formula & space group & method & result \\
\hline
Ta₄Pt₅Ge₅ (tantalum platinum germanide) & I-4 & r2SCAN & 4p orbital population per Ge atom (occupied states) 3.0; germanium 4p band centre (filled states only, valence band top at zero) -2.93 eV \\
ScPSe & P4/nmm & r2SCAN & 3d orbital population per Sc atom (occupied states) 1.8; 3p orbital population per P atom (occupied states) 3.5; 4p orbital population per Se atom (occupied states) 4.7; E_F-referenced center of mass of the occupied Se 4p partial DOS -2.69 eV \\
Bi₁₄CrO₂₄ (bismuth chromium oxide) & P1 & r2SCAN & 6s orbital population per Bi atom (occupied states) 1.7; bismuth 6s band centre (filled states only, valence band top at zero) -8.00 eV; 6p orbital population per Bi atom (occupied states) 1.4; bismuth 6p band centre (filled states only, valence band top at zero) -3.23 eV; 3d orbital population per Cr atom (occupied states) 3.9; chromium 3d band centre (filled states only, valence band top at zero) -4.30 eV \\
Ba₂BiZnS₅ (barium bismuth zinc sulfide) & Cmc2₁ & r²SCAN+rVV10 & 5p orbital population per Ba atom (occupied states) 6.0; E_F-referenced center of mass of the occupied Ba 5p partial DOS -11.67 eV; 6s orbital population per Bi atom (occupied states) 1.9; E_F-referenced center of mass of the occupied Bi 6s partial DOS -10.19 eV; 6p orbital population per Bi atom (occupied states) 2.2; 3d orbital population per Zn atom (occupied states) 10 \\
Sc₂CoPt₃Si₄ (scandium cobalt platinum silicide) & P-4m2 & r2SCAN & 3p orbital population per Si atom (occupied states) 3.0; E_F-referenced center of mass of the occupied Si 3p partial DOS -4.40 eV \\
Ag₁₂Sb₄S₁₃ & I-43m & r2SCAN & 4d orbital population per Ag atom (occupied states) 9.8; E_F-referenced center of mass of the occupied Ag 4d partial DOS -3.22 eV; 5s orbital population per Sb atom (occupied states) 1.8; E_F-referenced center of mass of the occupied Sb 5s partial DOS -8.59 eV; 5p orbital population per Sb atom (occupied states) 2.6; 3p orbital population per S atom (occupied states) 4.8 \\
intermetallic Sc₆Fe₂Ir & Immm & r2SCAN & 3d orbital population per Sc atom (occupied states) 1.9; E_F-referenced center of mass of the occupied Sc 3d partial DOS -1.59 eV; 3d orbital population per Fe atom (occupied states) 6.9; E_F-referenced center of mass of the occupied Fe 3d partial DOS -2.31 eV; 5d orbital population per Ir atom (occupied states) 8.1; E_F-referenced center of mass of the occupied Ir 5d partial DOS -2.88 eV \\
La₄Ni₂InGe₄ (lanthanum nickel indium germanide) & C2/m & r2SCAN & 5s orbital population per In atom (occupied states) 1.2; E_F-referenced center of mass of the occupied In 5s partial DOS -5.36 eV; 5p orbital population per In atom (occupied states) 1.9; E_F-referenced center of mass of the occupied In 5p partial DOS -1.98 eV; 4s orbital population per Ge atom (occupied states) 1.4; E_F-referenced center of mass of the occupied Ge 4s partial DOS -8.35 eV \\
K₂Mg(SO₄)₂·2H₂O & P-1 & r2SCAN & 2p orbital population per O atom (occupied states) 5.0; oxygen 2p band centre (filled states only, valence band top at zero) -2.84 eV \\
intermetallic AuZn₈ & I4/mmm & r2SCAN & 5d orbital population per Au atom (occupied states) 9.8; E_F-referenced center of mass of the occupied Au 5d partial DOS -5.52 eV; 3d orbital population per Zn atom (occupied states) 10; E_F-referenced center of mass of the occupied Zn 3d partial DOS -8.02 eV \\
intermetallic VCoRuAl & F-43m & r2SCAN & 3d orbital population per V atom (occupied states) 3.8; E_F-referenced center of mass of the occupied V 3d partial DOS -2.69 eV; 3d orbital population per Co atom (occupied states) 7.8; E_F-referenced center of mass of the occupied Co 3d partial DOS -2.47 eV; 4d orbital population per Ru atom (occupied states) 7.5; E_F-referenced center of mass of the occupied Ru 4d partial DOS -3.18 eV \\
C₁₁H₁₇Br₂N₃Zn & P-1 & r²SCAN+rVV10 & 2p orbital population per C atom (occupied states) 2.9; carbon 2p band centre (filled states only, valence band top at zero) -5.10 eV; 4p orbital population per Br atom (occupied states) 5.7; bromine 4p band centre (filled states only, valence band top at zero) -0.73 eV \\